First-principles data

compound; space group; case; method; result
Na3AsS3; P213; S vacancy, in the growth that favours it most; r²SCAN with HSE06 band edges; "formation energy in the +2 charge state with the Fermi level at the valence band maximum -0.83 eV; formation energy in the +1 charge state with the Fermi level at the valence band maximum -0.38 eV; formation energy in the 0 charge state with the Fermi level at the valence band maximum 1.39 eV"
Lu2NiO4; Cccm; -; r²SCAN+U; cell volume per atom 13 Å³/atom